Computed values

## TaAl2 [P6222]
PBEsol results
unit cell volume (9 atoms): 148.3 Å³

## tetragonal Mg₃Pt₂Au [#123]
r²SCAN results
volume of the unit cell (6 atoms): 96.66 Å³

## tetragonal Au₂ZnSiSe₄ [#82]
MACE-MPA-0 (machine-learned potential) results
cell volume: 392.5 Å³
number of formula units Z: 2
volume per atom: 24.53 Å³

## Pt2Si [I4/mmm]
PBE+D3 results
unit cell volume (6 atoms): 91.86 Å³